{"compound": "ZrAgSn2 intermetallic", "space_group": "P4/nmm, #129", "method": "PBEsol + SOC", "superconducting temperature at other mu star (0.10) [K]": 0.52, "superconducting temperature at other mu star (0.16) [K]": 0.00}
{"compound": "titanium tin arsenide Ti6Sn2As", "space_group": "P-62m, #189", "method": "r2SCAN", "superconducting temperature at other mu star (0.10) [K]": 0.00, "superconducting temperature at other mu star (0.16) [K]": 0.00}
{"compound": "yttrium zinc sulfide Y4ZnS3", "space_group": "I4/mmm, #139", "method": "r2SCAN", "superconducting temperature at other mu star (0.10) [K]": 0.00, "superconducting temperature at other mu star (0.16) [K]": 0.00}